- Pt2Pd2Co3Ni (space group C2/m): DFT-r2SCAN volume of the unit cell (16 atoms) 212.6 Å³
- MgSb2O (space group Pmna): DFT-r2SCAN volume of the unit cell 490.1 Å³, number of atoms in the cell 24
- CuMgMnGaO4 (space group I-4): r2SCAN+U volume of the unit cell (Z = 2) 195.4 Å³, volume per atom 12.21 Å³
- MoFe3Co (space group P1): DFT-PBEsol volume of the unit cell 58.75 Å³, number of formula units Z 1, volume per atom 11.75 Å³
- Ti2Ru3Sn (space group P-3m1): DFT-HSE06 volume of the unit cell 88.88 Å³, number of atoms in the cell 6
- GeSi3 (space group P-4m2): GFN1-xTB (tight binding) volume of the unit cell 90.22 Å³, number of formula units Z 1
- Hg5Se4S (space group R3m): DFT-r2SCAN volume of the unit cell (hexagonal axes) 864.9 Å³, number of atoms in the cell 30
- Al3InAs4 (space group P-43m): DFT-PBEsol volume of the unit cell 192.3 Å³, number of formula units Z 1